Calculated properties

PBEsol, harmonic predicts that Be4Hf3H [Imm2] has a top-to-bottom frequency ratio of the lowest-lying gap in the PBEsol phonon spectrum (1 when there is no gap) of 1.26, a PBEsol zero-point energy of 76.8 meV per atom, a vibrational entropy at 298 K (PBEsol) of 174.4 J/(mol K) and a harmonic lattice specific heat at 298 K computed with the PBEsol functional of 143.2 J/(mol K).
PBEsol, harmonic predicts that Al5CoY [P4/mmm] (element: Al) has a top-to-bottom frequency ratio of the lowest-lying gap in the PBEsol phonon spectrum (1 when there is no gap) of 1, a PBEsol zero-point energy of 44.2 meV per atom, a vibrational entropy at 298 K (PBEsol) of 172.9 J/(mol K), a PBEsol aluminum phonon band center of 254 1/cm, a PBEsol average force constant of aluminum of 113 N/m and a single-axis r.m.s. vibration amplitude of aluminum at 0 K calculated with the PBEsol functional of 0.0533 Å.
PBEsol, harmonic predicts that fluorite-type PbF2 has a top-to-bottom frequency ratio of the lowest-lying gap in the PBEsol phonon spectrum (1 when there is no gap) of 1.18, a PBEsol zero-point energy of 28.0 meV per atom and a vibrational entropy at 298 K (PBEsol) of 112.2 J/(mol K). When PbF2 (Fm-3m) is measured, the standard entropy is 114.4 J/(mol K) (beta, 298.15 K).
PBEsol, harmonic predicts that Ta2BaO6 [P-31m] has a top-to-bottom frequency ratio of the lowest-lying gap in the PBEsol phonon spectrum (1 when there is no gap) of 1.14, a PBEsol zero-point energy of 63.6 meV per atom and a vibrational entropy at 298 K (PBEsol) of 213.3 J/(mol K).